Simulation summary

With HSE06, we obtain for RbTl2NbSe4 [I-42m] a unit-cell parameter a of 7.975 Å, a lattice constant c of 8.481 Å, a density ρ of 5.559 g cm⁻³, a ⟨dNN⟩ of 2.747 Å, a shortest Rb nearest-neighbour distance of 3.541 Å and a longest Rb bond length in the first coordination shell of 4.241 Å.
With r²SCAN+D3(BJ), we obtain for Sb2SSeTe [P2_1/m] (under biaxial strain of +3% in the (010) plane) a unit-cell parameter a of 7.316 Å, a b-axis length of 4.040 Å, a lattice constant c of 10.64 Å, a density ρ of 5.262 g cm⁻³, a ⟨dNN⟩ of 2.677 Å and a shortest Sb nearest-neighbour distance of 2.502 Å.